With r2SCAN+U, we obtain for V2MoSiO6 [P1] (at 600 K) an upper cut-off frequency enclosing 50% of the integrated spectral thermal conductivity κ(ω) for 100 nm grains of 110 cm⁻¹ and an upper cut-off frequency enclosing 90% of the integrated spectral thermal conductivity κ(ω) for 100 nm grains of 208 cm⁻¹.

With r2SCAN, we obtain for Ba2BeO3 [#64] an energy offset between the first and second valence bands of 0.00 eV.